orthorhombic NaBaH2F (space group Pnma, orthorhombic) by DFT (r2SCAN) -> density ρ 3.57 g/cm³, E_compound − E_competing phases 40 meV per atom, atomization energy per atom 3.26 eV per atom
orthorhombic YFe2SiC (space group Cmcm, orthorhombic) by r2SCAN+rVV10 -> compression modulus 146 GPa
tetragonal sodium bismuth tetrafluoride (space group I41/amd, tetragonal) by DFT (PBEsol) -> stiffness matrix element C13 39.21 GPa, stiffness matrix element C33 135.7 GPa, stiffness matrix element C44 24.00 GPa, ν_H 0.322, longitudinal sound speed in the polycrystalline material 4.006 km s⁻¹, transverse sound velocity v_t of the polycrystalline aggregate 2.053 km s⁻¹
orthorhombic TiRu2RhAl2 (space group Cmmm, orthorhombic) by MACE-MPA-0 (machine-learned potential) -> lowest zone-center optical phonon frequency (negative if imaginary) 137.3 1/cm